Task: estimate the rev-vdW-DF2 result for ScSCl (P21/m).
Answer: cell volume 138.7 Å³ and number of atoms in the cell 6

Q: What does MACE-MPA-0 (machine-learned potential) give for monoclinic Ba2BiPbO6 (C2/m)?
A: The unit cell volume is 336.5 Å³ and the number of atoms in the cell is 20.

Q: What does r2SCAN+rVV10 give for K2SnHCl5 (Cmc21)?
A: The unit cell volume (36 atoms) is 930.2 Å³.

Q: What does r2SCAN+U give for triclinic K5Mo11O31 (P1)?
A: The unit cell volume (Z = 1) is 617.6 Å³.

Q: What does SevenNet-l3i5 (machine-learned potential) give for rhombohedral MgHg2Zn2O5 (R3m)?
A: The cell volume (hexagonal axes) is 439.4 Å³ and the number of formula units Z is 3.

Task: estimate the HSEsol result for monoclinic Cd16Zn15InPTe31 (Cm).
Answer: volume of the unit cell 3937 Å³ and number of atoms in the cell 128

Task: estimate the MACE-MPA-0 (machine-learned potential) result for Pt3Pd3Sb2 (I-4m2).
Answer: volume of the conventional unit cell 272.4 Å³ and number of atoms in the cell 16

Task: estimate the MACE-MPA-0 (machine-learned potential) result for orthorhombic tridymite (SiO2) (C222_1).
Answer: unit-cell volume 379.4 Å³ and number of atoms in the cell 24